Calculated properties

MS2 gives Ta3VC4 (Pm-3m) a unit cell volume (Z = 1) of 84.68 Å³ and a volume per atom of 10.59 Å³.